First-principles data

Q: What does r2SCAN+rVV10 give for C2/c Y2SiO5(11-1) on Fm-3m Pt(111), which rearranged (remark: this method missed its lab check)?
A: The total (electronic + ionic) dielectric constant of the film's bulk phase along the interface normal is 11.3 and the bulk-crystal electronic permittivity of the film material in the film's out-of-plane direction is 3.33.

Task: estimate the r2SCAN+rVV10 result for I41/amd ZrSiO4(110) on P63mc MoN(11-20) (remark: this method missed its lab check).
Answer: total (electronic + ionic) dielectric constant of the film's bulk phase along the interface normal 12.5 and bulk-crystal electronic permittivity of the film material in the film's out-of-plane direction 3.83